Calculated properties

Calculations on trigonal KMnPuBr6 (space group P-31c) with r²SCAN+U yield an occupied Pu 5f band center relative to the valence band maximum of -0.57 eV, a n(Br 4p) per atom summed over filled states of 5.5 and an occupied Br 4p band center relative to the valence band maximum of -2.03 eV.
With r²SCAN+rVV10, we obtain for orthorhombic Rb2NbNiS4 (space group Fddd) an occupied S 3p band center relative to the valence band maximum of -3.02 eV.
With r²SCAN+rVV10, we obtain for orthorhombic RbCeAgS3 (space group Cmcm) an occupied Ce 4f band center relative to the valence band maximum of -0.72 eV, a n(S 3p) per atom summed over filled states of 4.7 and an occupied S 3p band center relative to the valence band maximum of -1.81 eV.
Calculations on cubic Cs2AgErCl6 (space group Fm-3m) with r²SCAN+rVV10 yield an occupied Cl 3p band center relative to the valence band maximum of -2.28 eV.